First-principles data

At the DFT-PBEsol level, KNaLi2Be4SbP3 (Cm) shows a bulk modulus of 47 GPa.
According to DFT-PBEsol, MgCdHgTe3 (Cm) (remark: without LO-TO splitting) has a highest zone-center phonon of 246 cm-1.
At the optB86b-vdW level, 10H-silicon carbide (No. 156) (at 4 GPa) shows a calculated band gap of 2.04 eV. In the lab, SiC (phase not stated) at ambient pressure shows a band gap of 3.3 eV.
According to r²SCAN with spin–orbit coupling, p-type carriers in BaAlGeF (No. 129) (remark: The undoped crystal's own electrons and holes change the coefficient by 10 μV/K or more up to 10²⁰ per cm³ at 300 K, up to 10²¹ at 600 K and up to 10²¹ at 900 K, and the second set's often at heavier doping and lower temperature too. Those values hang on the overlap, and on giving electrons and holes the same relaxation time. r2SCAN can close a real gap. HSE06 gives these bands no gap) has a highest power factor over relaxation time (600 K) of 13 ×10¹⁰ W/(m K² s) and a highest power factor over relaxation time (900 K) of 18 ×10¹⁰ W/(m K² s).